Computed values

monoclinic SrTeSe2 [No. 6] by r2SCAN+rVV10 shifted to the HSE06 gap => refractive index at 589 nm for light polarized at 20° to a 2.74, refractive index (589 nm, 18° from c) 3.41, refractive index along the b axis at 589 nm 5.03
triclinic MgCo5MnO12 [No. 1] by r2SCAN+U+rVV10 shifted to the HSE06 gap => refractive index along c* at a wavelength of 589 nm 2.39, RI (λ = 589 nm, close to the ac-plane normal) 3.07, refractive index for 589 nm light polarised parallel to the a-axis 3.09
monoclinic Li2B6O9F2 [No. 9] by r2SCAN shifted to the HSE06 gap => refractive index at 589 nm for light polarized at 20° to a 1.48, refractive index along the b axis at 589 nm 1.51, refractive index (589 nm, 22° from c) 1.54
triclinic C12H16Br4CuN2 [No. 2] by r2SCAN+rVV10 shifted to the HSE06 gap => refractive index (589 nm, 13° from c) 1.76, refractive index at 589 nm for light polarized at 10° to a 1.86, RI at 589 nm (vibration direction 27° from b) 1.95
CsAgSrBr4 [P21/m] by r2SCAN+rVV10 shifted to the HSE06 gap => refractive index along the b axis at 589 nm 1.82, refractive index at 589 nm for light polarized at 40° to a 1.84, refractive index (589 nm, 19° from c) 1.87
Zn3Al2Cr12Se24 [I-4m2] by r2SCAN shifted to the HSE06 gap => n(E ⊥ c) at 589 nm 3.71, refractive index nc at 589 nm 3.63
CsPbYCl6 [P312] by r2SCAN shifted to the HSE06 gap + spin-orbit coupling => n(E ⊥ c) at 589 nm 1.78, refractive index nc at 589 nm 1.73
LaCmO2Br2 [P4mm] by r2SCAN+rVV10 shifted to the HSE06 gap => n(E ⊥ c) at 589 nm 2.15, refractive index nc at 589 nm 2.10
orthorhombic CsMg3ZnAs3 [No. 25] by r2SCAN+rVV10 shifted to the HSE06 gap => refractive index for 589 nm light polarised parallel to the a-axis 3.16, refractive index along the b axis at 589 nm 3.13, refractive index nc at 589 nm 3.08
rhombohedral Ni7(TeO3)6Cl2 [No. 148] by r2SCAN+U shifted to the HSE06 gap => n(E ⊥ c) at 589 nm 2.04, refractive index nc at 589 nm 2.08
triclinic C13H13ClN4O6 [No. 2] by r2SCAN+rVV10 shifted to the HSE06 gap => refractive index (589 nm, 33° from c) 1.65, RI at 589 nm (vibration direction 35° from b) 1.80, refractive index at 589 nm for light polarized at 26° to a 1.92
orthorhombic Rb2NaI3 [No. 71] by r2SCAN shifted to the HSE06 gap + spin-orbit coupling => refractive index for 589 nm light polarised parallel to the a-axis 1.78, refractive index along the b axis at 589 nm 1.79, refractive index nc at 589 nm 1.79
trigonal BiGeSbO6 [No. 149] by r2SCAN shifted to the HSE06 gap + spin-orbit coupling => n(E ⊥ c) at 589 nm 2.21, refractive index nc at 589 nm 2.23
orthorhombic BaAl4Se7 [No. 31] by r2SCAN+rVV10 shifted to the HSE06 gap => refractive index for 589 nm light polarised parallel to the a-axis 2.49, refractive index along the b axis at 589 nm 2.46, refractive index nc at 589 nm 2.45
orthorhombic Rb2SnI3Br [No. 71] by r2SCAN+rVV10 shifted to the HSE06 gap => refractive index for 589 nm light polarised parallel to the a-axis 2.22, refractive index along the b axis at 589 nm 2.49, refractive index nc at 589 nm 2.20
monoclinic Ca7CuPt2O12 [No. 5] by r2SCAN shifted to the HSE06 gap => refractive index along the b axis at 589 nm 2.05, refractive index (589 nm, 34° from c) 2.06, refractive index at 589 nm for light polarized at 35° to a 2.14